DFT results

compound & space group & functional & volume of the unit cell [Å³] & number of atoms in the cell & volume per atom [Å³] \\
\hline
RuPt2 & I4/mmm & r2SCAN+SOC & 88.10 & 6 & 14.68 \\